At the PET-OMat-S (machine-learned potential) level, CrW (Cmmm) shows a unit cell volume of 56.40 Å³ and a number of atoms in the cell of 4.
According to r2SCAN+U, Ba2Pb2YCu3O8 (P2221, #17) has a volume of the unit cell of 490.6 Å³ and a number of atoms in the cell of 32.
At the r2SCAN level, NaCl-type MgPo shows a unit-cell volume of 231.0 Å³ and a number of formula units Z of 4.
According to PBEsol, PtCo2PdNi4 (Pmmm, #47) has a conventional cell volume (8 atoms) of 92.92 Å³.
At the r2SCAN level, Sc2HfN (R-3m, #166) shows a unit-cell volume (hexagonal axes, 96 atoms) of 1667 Å³.
According to PBEsol, NiInSn (F-43m, #216) has a unit cell volume (Z = 4) of 231.5 Å³ and a volume per atom of 19.30 Å³.
At the r2SCAN level, BaSiS3 (C2/m, #12) shows a unit-cell volume (20 atoms) of 507.5 Å³.
According to mBEEF, NaLiPbGeS4 (I-4, #82) has a volume of the unit cell (Z = 2) of 356.4 Å³ and a volume per atom of 22.27 Å³.
At the LDA level, NiSi2 (Pnnm, #58) shows a unit-cell volume of 78.61 Å³ and a number of formula units Z of 2.
According to r2SCAN+SOC, InHfSb (P4/nmm, #129) has a unit cell volume of 144.6 Å³ and a number of formula units Z of 2.
At the PBEsol level, LiGeBiTe3 (P3m1, #156) shows a unit-cell volume of 166.2 Å³ and a number of formula units Z of 1.
According to PBEsol, HfP2 (P4/nmm, #129) has a unit cell volume (6 atoms) of 95.69 Å³ and a volume per atom of 15.95 Å³.
According to SevenNet-0+D3(BJ) (machine-learned potential), CS14 (R-3m, #166) has a volume of the conventional unit cell (hexagonal axes) of 1137 Å³, a number of atoms in the cell of 45 and a volume per atom of 25.26 Å³.
At the LDA level, zinc-blende BP (F-43m) shows a conventional cell volume (8 atoms) of 91.04 Å³.
At the SevenNet-l3i5 (machine-learned potential) level, KBa2BiO5 (Immm) shows a cell volume (Z = 2) of 355.8 Å³.
At the vdW-DF2 level, cubic BaZrO3 (Pm-3m, #221) shows a unit-cell volume (Z = 1) of 79.78 Å³.
At the LDA level, TiO2 (C2/c, #15) shows a cell volume V (Z = 8) of 565.0 Å³.
According to PBEsol, In3Ga2AsBi4 (R3m, #160) has a unit cell volume (hexagonal axes, 30 atoms) of 1002 Å³.
According to PET-OMat-S (machine-learned potential), CuAl3 (P4/nmm, #129) has a conventional cell volume (8 atoms) of 119.2 Å³ and a volume per atom of 14.91 Å³.
According to r2SCAN, SrYNaSe3 (Cmcm, #63) has a unit-cell volume (Z = 4) of 643.2 Å³.
At the r2SCAN level, TlSc5O8 (C2/m, #12) shows a volume of the unit cell (28 atoms) of 383.3 Å³.
According to PBEsol, ZrCo5NiSi6 (Cmm2, #35) has a cell volume of 305.7 Å³ and a number of atoms in the cell of 26.
According to r2SCAN, Ag2HgSiSe4 (I-42m) has a unit cell volume (Z = 2) of 414.0 Å³.
According to PBEsol, VW8 (I4/mmm) has a cell volume V of 277.5 Å³ and a number of atoms in the cell of 18.